Q: What does r2SCAN give for the (11-1) facet of Bi2IrO6 (Pc, no. 7) (top layer 2 O, then Bi)?
A: The workfunction is 5.52 eV.

Q: What does r2SCAN give for HfPt12In3 (P4/mmm, no. 123)?
A: The ε2^inter(0.5 eV) is 47, the ε2^inter(0.75 eV) is 37, the ε2^inter(1 eV) is 29, the ε2^inter(1.25 eV) is 24, the ε2^inter(1.5 eV) is 29 and the ε2^inter(2 eV) is 38.

Task: estimate the r2SCAN result for Cs2Cu3ZrF12 (P2_1/m, no. 11).
Answer: density ρ 4.54 g/cc

Task: estimate the HSE06 result for HMnOI (Pmc21) (-3% biaxial strain in the (010) plane).
Answer: calculated band gap 2.22 eV